Simulation summary

Task: estimate the PBE+D3(BJ) result for orthorhombic HfTe5 in Cmcm, No. 63.
Answer: unit cell volume (Z = 4) 761.0 Å³

Q: What does MS-PBEl give for L12 AuNi3?
A: The unit cell volume is 48.58 Å³ and the number of atoms in the cell is 4.

Q: What does PBE+D4 give for hexagonal In2GaAlO6 in P-6m2, No. 187?
A: The unit cell volume (10 atoms) is 113.9 Å³.

Q: What does PET-OMat-S (machine-learned potential) give for monoclinic AgCu4NiAl2 in Pm, No. 6?
A: The unit cell volume (8 atoms) is 103.9 Å³ and the volume per atom is 12.99 Å³.

Task: estimate the DFT (r2SCAN) result for monoclinic InCu7O4 in C2/m, No. 12.
Answer: unit cell volume 339.3 Å³ and number of formula units Z 2

Q: What does r²SCAN+U give for tetragonal OsV2O6 in P42/mnm, No. 136?
A: The unit cell volume is 185.9 Å³ and the number of atoms in the cell is 18.

Q: What does r²SCAN+rVV10 give for tetragonal Ti3TaS2 in P4mm, No. 99?
A: The unit cell volume (Z = 1) is 97.62 Å³.

Q: What does r²SCAN+rVV10 give for rhombohedral ZnThN2 in R-3m, No. 166?
A: The unit cell volume (hexagonal axes, Z = 3) is 217.2 Å³.

Q: What does SevenNet-l3i5 (machine-learned potential) give for orthorhombic RbBrF in Fmmm, No. 69?
A: The unit cell volume (24 atoms) is 685.5 Å³.

Task: estimate the SevenNet-0 (machine-learned potential) result for cubic spinel CuCr2O4.
Answer: unit cell volume (56 atoms) 602.8 Å³

Q: What does DFT (PBEsol) give for orthorhombic FeSbTe in Pnma, No. 62 (remark: not the ground state)?
A: The unit cell volume (12 atoms) is 323.6 Å³.

Task: estimate the DFT (r2SCAN) result for orthorhombic IrGaGe2 in Cmcm, No. 63.
Answer: unit cell volume 264.2 Å³ and number of formula units Z 4

Task: estimate the PET-OMat-S (machine-learned potential) result for orthorhombic Na2In3Pb3 in Pmmm, No. 47.
Answer: unit cell volume 226.6 Å³, number of formula units Z 1 and volume per atom 28.32 Å³

Q: What does MACE-MPA-0 (machine-learned potential) give for orthorhombic W2PdPt5 in C222, No. 21?
A: The unit cell volume (16 atoms) is 247.3 Å³.

Q: What does PET-OMAD-S (machine-learned potential) give for triclinic Ba2AsP7 in P1, No. 1?
A: The unit cell volume is 249.8 Å³, the number of formula units Z is 1 and the volume per atom is 24.98 Å³.

Task: estimate the DFT (PBE) result for monoclinic FeBi2SnO6 in Cm, No. 8 (remark: not the ground state).
Answer: unit cell volume 300.9 Å³ and number of formula units Z 2

Q: What does r²SCAN+D3(BJ) give for monoclinic SnZrSSe3 in Pm, No. 6?
A: The unit cell volume (Z = 1) is 153.2 Å³.

Q: What does MACE-MPA-0 (machine-learned potential) give for body-centered cubic Ag3PO4?
A: The unit cell volume (Z = 2) is 229.8 Å³.

Task: estimate the r²SCAN+D3(BJ) result for monoclinic HfH2Se2 in C2/m, No. 12 (remark: doubtful).
Answer: unit cell volume (Z = 2) 209.9 Å³ and volume per atom 20.99 Å³

Task: estimate the DFT (PBE) result for tetragonal CoAg in P4/mmm, No. 123.
Answer: unit cell volume (2 atoms) 29.06 Å³

Q: What does DFT (r2SCAN) give for Li2PdGa in F-43m?
A: The unit cell volume is 222.1 Å³ and the number of formula units Z is 4.

Q: What does DFT (r2SCAN) give for orthorhombic MnNi2 in Cmmm, No. 65?
A: The unit cell volume (Z = 4) is 138.0 Å³ and the volume per atom is 11.50 Å³.

Q: What does DFT (r2SCAN) give for hexagonal V2Ir3Pt3 in P-6m2, No. 187?
A: The unit cell volume is 113.5 Å³ and the number of formula units Z is 1.

Task: estimate the DFT (PBEsol) result for Hf2Au in I4/mmm.
Answer: unit cell volume 118.4 Å³ and number of formula units Z 2